| formula | symmetry | system | method | remark | result |
|---|---|---|---|---|---|
| rock-salt ZnSe | - | - | HSE06 + spin-orbit coupling | - | intrinsic Seebeck coefficient at 300 K 46 μV K⁻¹; intrinsic Seebeck coefficient at 600 K 48 μV K⁻¹; intrinsic Seebeck coefficient at 900 K 40 μV K⁻¹ |
| MgRh2PdC | #123 | - | DFT (r2SCAN) | - | Fermi-level DOS projected onto Rh 4d orbitals (per eV per Rh atom) 0.19; Fermi-level DOS projected onto Pd 4d orbitals (per eV per Pd atom) 0.17; Fermi-level DOS projected onto C 2p orbitals (per eV per C atom) 0.12 |
| amorphous Ga39Sn39Zn22 oxide | - | - | r2SCAN+rVV10 | a learned potential made the glass | glass-limit thermal conductivity at 300 K from Cahill's formula 1.0 W/(m·K); high-temperature minimum thermal conductivity (Cahill model) 1.2 W/(m·K); P-wave velocity VP 5.40 km/s; transverse elastic wave velocity 2.80 km/s |
| K2Sr2AsP | P-4m2 | on the lattice of K2Ba2AsP | DFT (PBEsol) | - | lowest optical phonon frequency at Γ (imaginary shown as negative) 54.13 cm-1 |
| MgCuP | P-62m | (10-10) surface, 5.4 Å film | BEEF-vdW | doubtful: it includes the strain energy of another functional's geometry | γ_surf 1.12 J m-2 |
| Ti2TaMoSe8 | #8 | - | PBEsol+DMFT | - | calculated energy gap 0.00 eV |
| HfZrO4 | Pc | La on Zr's site next to Sr on Hf's site, an ordered alloy | DFT (r2SCAN) | the host may rearrange around La_Zr–Sr_Hf(+1); the host may rearrange around Sr_Hf(+1) | binding energy (La_Zr (q = 0) + Sr_Hf (q = +1) ⇌ (La_Zr–Sr_Hf) (q = +1), > 0 is attractive) 0.31 eV |
| SrPdSb | #194 | - | DFT (r2SCAN) | - | formation energy from the elements -1.01 eV atom⁻¹ |
| La3IrS2 | #139 | - | r2SCAN+rVV10 | - | plasma frequency ωp 3.84 eV; rms electron group velocity at EF 4.92 ×10⁵ m/s; bulk resistivity × electron mean free path 18.1 ×10⁻¹⁶ Ω m²; ħω_p,min 2.84 eV; max. plasma freq. 4.25 eV; ρλ product along the best axis 15.0 ×10⁻¹⁶ Ω m² |
| Ti3Rh6SnGe2 | #71 | - | vdW-DF3-opt1 | doubtful: it includes the strain energy of another functional's geometry | formation energy from the elements -0.78 eV atom⁻¹ |
| B3N2P | I-4m2 | +3% uniaxial strain along [100] | PET-OMat-S (machine-learned potential) | without LO-TO splitting | highest-frequency Γ mode without LO–TO splitting 967 cm-1 |
| TiRuTe | F-43m | on the lattice of ZrRuTe | HSE12 | - | calculated energy gap 1.47 eV |
| LaRu2B2 | #70 | - | DFT (r2SCAN) | - | reflectivity (450 nm) 48 %; reflectivity (550 nm) 52 %; reflectivity (633 nm) 51 %; reflectivity (650 nm) 50 % |
| ordered Ba0.5Ca0.5Pd2Sn | #187 | - | DFT (r2SCAN) | - | CIELAB lightness L* 73; CIELAB a* 4; b* 12; C* value in CIELAB color space 12 |
| In2SnMoO8(010) | #65 | 10.4 Å thick film | hybrid DFT (HSE06) | - | valence band maximum below the vacuum level 8.00 eV |
| a-Al2HfO5 | - | zirconium atom occupying a hafnium site (ZrHf) | hybrid DFT (HSE06) | this method missed its lab check; a learned potential made the glass; only 3 of 6 sites gave a value | trap level σ over sites (vertical transition +1 → 0, energies from Ev) 0.33 eV |
| La2Ni4InPb | #25 | superlattice with a 1 + 1 repeat | DFT (r2SCAN) | - | mean nearest-neighbour (NN) distance of lead for a coordination number of 4 2.731 angstrom |
| ZrCu2Al5 | #139 | - | DFT (r2SCAN) | - | average interband ε₂ between 800 and 2500 nm 28 |
| CsBeCrTe3 | #63 | - | r2SCAN+rVV10 | - | unsigned on-site spin magnetic moment (Cr, w/ SOC) 3.28 Bohr magnetons; net spin moment μS from a spin-orbit calculation 3.07 μB per formula unit |
| LiMgInMo3O12(001) | #2 | 3 O termination above In, from the bulk band edges | hybrid DFT (HSE06) | - | valence band maximum below the vacuum level 8.80 eV |
| Fm-3m Ag(111) on Fm-3m Rb2S(110), fit 3 | - | - | r2SCAN+rVV10 with HSE06 band edges | this method failed a lab check: a barrier's change between two metals on one substrate | electron injection barrier 0.955 eV; hole injection barrier 2.01 eV |
| ordered ScSi0.5Ge0.5 | #38 | strained +1.12% in shear between [010] and [001] | MS2 | - | N(E) within ~0.2 eV of EF 0.476 states/eV per atom; mean Fermi speed 4.717 10⁵ m/s |
| Ba7Ga4As9 | #59 | - | r2SCAN+rVV10 | - | atomic volume 29.3 Å³ per atom |
| RuTeSe | #14 | - | DFT (r2SCAN) | - | C11 244 GPa; C12 59.6 GPa; C13 62.7 GPa; C22 282 GPa; C23 57.1 GPa; C33 249 GPa |